RbNa2CuS2 (I4/mmm)
functional: r²SCAN
cell volume: 323.6 Å³
number of atoms in the cell: 12

Ta2NbS6 (P-31m)
functional: r2SCAN+D3(BJ)
unit cell volume (Z = 1): 174.1 Å³

AuPdCaP2 (#119)
functional: r²SCAN
cell volume V: 177.4 Å³
number of atoms in the cell: 10
volume per atom: 17.74 Å³

LaYRu2Co2B4 (C222)
functional: optPBE-vdW
unit cell volume (20 atoms): 281.8 Å³

SnGeSeTe (#160)
functional: LDA
unit-cell volume (hexagonal axes): 318.6 Å³
number of atoms in the cell: 12

Pb3Si2C3 (Fmm2)
functional: GGA-PBEsol
unit cell volume: 615.1 Å³
number of formula units Z: 4
volume per atom: 19.22 Å³

H2CoO2 (P-3m1)
functional: r2SCAN+rVV10
unit-cell volume (Z = 1): 38.03 Å³
volume per atom: 7.607 Å³

NpBaCs2F8 (#119)
functional: r2SCAN+U
unit-cell volume: 487.2 Å³
number of formula units Z: 2
volume per atom: 20.30 Å³

LN-type zinc metatitanate
functional: GGA-PBEsol
conventional cell volume (hexagonal axes, 30 atoms): 305.8 Å³

Al3ScO6 (#8)
functional: GGA-PBEsol
volume of the unit cell: 206.1 Å³
number of formula units Z: 2

C16H19NO3 (P-1)
functional: r2SCAN+rVV10
volume of the unit cell: 666.1 Å³
number of formula units Z: 2

CdKSb (#129)
functional: AM05
volume of the unit cell: 190.5 Å³
number of formula units Z: 2

thulium vanadate (#141)
functional: GGA-PBEsol
unit cell volume (Z = 4): 308.3 Å³
volume per atom: 12.84 Å³

modified spinel magnesium orthosilicate
functional: r²SCAN
cell volume V: 537.6 Å³
number of atoms in the cell: 56

Ru2Ga3 (I4/mmm)
functional: OFR2
cell volume V (Z = 2): 136.5 Å³
volume per atom: 13.65 Å³

Au4Ag3Cd2 (C2/m)
functional: GGA-PBEsol
cell volume: 311.8 Å³
number of atoms in the cell: 18

PtTaSi (#62)
functional: r²SCAN
unit cell volume: 181.4 Å³
number of atoms in the cell: 12

WSnO5 (#31)
functional: LDA
cell volume V (Z = 2): 193.0 Å³
volume per atom: 13.78 Å³

Bi3LaO4S2 (#6)
functional: r²SCAN
unit-cell volume (Z = 1): 185.8 Å³
volume per atom: 18.58 Å³

Hf2Mn3SiH3 (R3m)
functional: r²SCAN
unit cell volume (hexagonal axes, 27 atoms): 286.2 Å³

SnHf2Se6 (#162)
functional: rVV10
cell volume V: 237.2 Å³
number of formula units Z: 1
volume per atom: 26.35 Å³

GdRb3P2S8 (#4)
functional: r2SCAN+rVV10
volume of the conventional unit cell: 734.2 Å³
number of atoms in the cell: 28

manganese disilicide (#64)
functional: r²SCAN
conventional cell volume (Z = 16): 624.0 Å³

SnCuTi2 (#139)
functional: r²SCAN
volume of the unit cell: 266.7 Å³
number of atoms in the cell: 16

ordered Sn0.375Si0.125Ge0.5 (#156)
functional: GGA-PBE
volume of the unit cell (8 atoms): 223.0 Å³

Bi2SnMg4Ca (#194)
functional: HSE
cell volume V (16 atoms): 463.0 Å³
volume per atom: 28.94 Å³

zinc nitrate (#148)
functional: r²SCAN
cell volume (hexagonal axes): 1217 Å³
number of formula units Z: 12

Al5As2P2Sb (#44)
functional: MACE-MPA-0 (machine-learned potential)
cell volume V (20 atoms): 464.3 Å³
volume per atom: 23.22 Å³

Sr2GaAl (R3m)
functional: r2SCAN+rVV10
unit cell volume (hexagonal axes): 420.2 Å³
number of formula units Z: 3

Ge3S2Te4 (#156)
functional: vdW-DF3-opt2
unit-cell volume: 221.9 Å³
number of formula units Z: 1

ordered Mg0.5Cd1.5Pd (#191)
functional: PET-OMat-S (machine-learned potential)
cell volume V (6 atoms): 126.1 Å³

AlGa2Ni5 (#65)
functional: r²SCAN
unit cell volume (16 atoms): 183.0 Å³